Compound & Symmetry & Method & Remark & Result \\
\hline
PbMg4Te2SSe2 & Cm, #8 & PBEsol & - & unit cell volume 469.5 Å³; number of atoms in the cell 20; volume per atom 23.48 Å³ \\
hexagonal perovskite BaNiO3 & - & HISS+SOC & - & volume of the conventional unit cell 129.9 Å³; number of atoms in the cell 10 \\
In2Ga2AsSb3 & P-4m2 & PET-OMAD-S (machine-learned potential) & - & cell volume V 239.4 Å³; number of formula units Z 1 \\
Hf4Zr2GaBi2 & Amm2 & LDA & - & cell volume V 381.0 Å³; number of atoms in the cell 18; volume per atom 21.17 Å³ \\
TiTaC2 & Pmmn, #59 & PBEsol & - & unit cell volume (Z = 2) 83.60 Å³; volume per atom 10.45 Å³ \\
Pb6HgSTe6 & R3m, #160 & HSE06 & - & cell volume V (hexagonal axes) 1359 Å³; number of atoms in the cell 42 \\
Ti4C2PSe & P-6m2, #187 & PBEsol & - & unit cell volume 101.0 Å³; number of atoms in the cell 8 \\
NaLiGeF6 & P-31c, #163 & r2SCANh & - & volume of the unit cell (18 atoms) 211.1 Å³ \\
CsGaSe2 & C2/c, #15 & r2SCAN & - & cell volume 559.8 Å³; number of atoms in the cell 16 \\
Mg3In2O6 & R3m, #160 & PBEsol & - & volume of the unit cell (hexagonal axes, Z = 3) 421.7 Å³; volume per atom 12.78 Å³ \\
In3Al5PAs7 & Pm, #6 & PBEsol & - & unit cell volume 390.6 Å³; number of formula units Z 1; volume per atom 24.41 Å³ \\
Mo3V & Cmcm, #63 & PBEsol & - & cell volume V (Z = 4) 235.9 Å³ \\
W2Mo & I4/mmm & PBEsol & - & unit-cell volume (Z = 2) 93.37 Å³ \\
Fr2Ga2As2O & C2/m & r2SCAN+D3(BJ) & - & unit cell volume (14 atoms) 379.6 Å³ \\
RhZn2Ga & P4/mmm, #123 & PBEsol & - & conventional cell volume (Z = 1) 54.24 Å³; volume per atom 13.56 Å³ \\
CrP2 & Pnnm & r2SCAN+rVV10 & - & volume of the conventional unit cell (Z = 2) 89.82 Å³ \\
α-KrF2 & I4/mmm & r2SCAN+D3(BJ) & doubtful & cell volume V 109.6 Å³; number of atoms in the cell 6 \\
Nb3W2B6 & Cmmm, #65 & r2SCAN & - & cell volume 228.6 Å³; number of atoms in the cell 22; volume per atom 10.39 Å³ \\
La2WO5(O2) & P3, #143 & r2SCAN+rVV10 & - & unit-cell volume 404.1 Å³; number of atoms in the cell 30; volume per atom 13.47 Å³ \\
TaCl3 & C2/m, #12 & optB86b-vdW & - & unit-cell volume (16 atoms) 367.4 Å³ \\
AgCuZnSiTe2Se2 & P1, #1 & PET-OMat-S (machine-learned potential) & - & conventional cell volume 208.4 Å³; number of atoms in the cell 8 \\
Al2Ga2GeSb2Te & C2, #5 & LDA & - & volume of the unit cell (Z = 2) 430.9 Å³; volume per atom 26.93 Å³ \\
CrNiRuRh & Pmmm, #47 & r2SCAN & - & volume of the unit cell (4 atoms) 51.60 Å³ \\
Mn2AlGaGe2 & Imma, #74 & PET-OMat-S (machine-learned potential) & - & unit cell volume 360.1 Å³; number of atoms in the cell 24 \\
AlB2-type GdB2 & - & r2SCAN & - & unit cell volume (Z = 1) 37.32 Å³; volume per atom 12.44 Å³ \\
In3Al5As3Sb5 & R3m, #160 & vdW-DF2 & - & cell volume (hexagonal axes) 1545 Å³; number of atoms in the cell 48; volume per atom 32.19 Å³ \\
Hf3ZrC2S2 & P-3m1 & r2SCAN & - & unit cell volume 239.3 Å³; number of formula units Z 2 \\
Ba2AlPuS5 & Cmc21 & r2SCAN+rVV10 & - & cell volume V 951.8 Å³; number of formula units Z 4 \\
Pb4CdTeSe4 & I4/m, #87 & GFN1-xTB (tight binding) & - & unit cell volume (20 atoms) 538.3 Å³ \\
Sc2Mn2Si2C & I4/mmm & r2SCAN & - & volume of the conventional unit cell (Z = 2) 209.4 Å³ \\
scheelite LaNbO4 & - & PBE & - & conventional cell volume 346.8 Å³; number of atoms in the cell 24 \\
Sr2FeMoS6 & Fm-3m, #225 & PBEsol & - & conventional cell volume (Z = 4) 807.9 Å³ \\